First-principles data

- Ag-Ga-Al compound Ag5Ga2Al4 (C2/m): r2SCAN E_form 0.1 eV/atom
- Zr2Co0.5Ir0.5 (I4/mcm), random alloy: r2SCAN E_form -0.5 eV/atom
- Ce3NpO8 (cerium neptunium oxide) (R-3m): PBEsol E_form -3.4 eV/atom
- YScSe3 (Pnma): r2SCAN E_form -2.1 eV/atom
- SrLiP (P-6m2): PBEsol E_form -0.9 eV/atom
- Fe0.75Mn0.25B4 (Pnnm), random alloy: r2SCAN E_form -0.1 eV/atom
- Ni5S (nickel sulfide) (C2/m): HSE06 (remark: doubtful: a missing or small moment may come from starting with too little spin, or none) E_form 0.1 eV/atom
- Rb2KIn3Sb2 (R-3m): PBEsol E_form -0.1 eV/atom
- Ti10CoSb5 (titanium cobalt antimonide) (I422): r2SCAN E_form -0.5 eV/atom
- Co-Al compound Co2Al (P63/mmc): LDA (remark: doubtful: it includes the strain energy of another functional's geometry) E_form -0.2 eV/atom
- Ca11(CN2)2N6 (P42/mnm): r2SCAN E_form -1.0 eV/atom
- Mg3CrH8 (P212121): r2SCAN E_form -0.2 eV/atom